r²SCAN+rVV10 run on Cd4SeS3 (space group R3m, #160), for T = 300 K finished: upper cut-off frequency enclosing 50% of the integrated spectral thermal conductivity κ(ω) = 35 cm^-1, upper cut-off frequency enclosing 90% of the integrated spectral thermal conductivity κ(ω) = 75 cm^-1